Simulation summary

compound	symmetry	theory	bulk modulus [GPa]
Ca2Ni4GaGe3	#115	r²SCAN	106
Sc11Nb3O24	#1	r²SCAN	182
Na3Sr3GaAs4	P63mc	r2SCAN+rVV10	38
matlockite-type BiOBr	-	r2SCAN+rVV10	44